{"formula": "BaCu2Sb2", "sg": "P4/nmm", "xc": "r²SCAN", "energy above hull [meV/atom]": 0.0, "cohesive energy [eV/atom]": 3.53, "states at Fermi level [per eV per atom]": 0.32, "unenhanced Sommerfeld coefficient [mJ/(mol K²)]": 3.75, "density [g/cm³]": 7.14, "formation energy with spin-orbit coupling [eV/atom]": -0.546}
{"formula": "BiSb7", "sg": "Pm", "xc": "r2SCAN+rVV10", "energy above hull [meV/atom]": 6, "cohesive energy [eV/atom]": 2.76, "states at Fermi level [per eV per atom]": 0.06, "unenhanced Sommerfeld coefficient [mJ/(mol K²)]": 1.20, "density [g/cm³]": 7.02, "formation energy with spin-orbit coupling [eV/atom]": 0.008}
{"formula": "CaScMgPt2", "sg": "I-4m2", "xc": "r²SCAN", "energy above hull [meV/atom]": 75, "cohesive energy [eV/atom]": 4.81, "states at Fermi level [per eV per atom]": 0.41, "unenhanced Sommerfeld coefficient [mJ/(mol K²)]": 4.85, "density [g/cm³]": 7.76, "formation energy with spin-orbit coupling [eV/atom]": -0.949}
{"formula": "YPdAgSi2", "sg": "I-4m2", "xc": "r²SCAN", "energy above hull [meV/atom]": 22, "cohesive energy [eV/atom]": 4.78, "states at Fermi level [per eV per atom]": 0.29, "unenhanced Sommerfeld coefficient [mJ/(mol K²)]": 3.45, "density [g/cm³]": 6.79}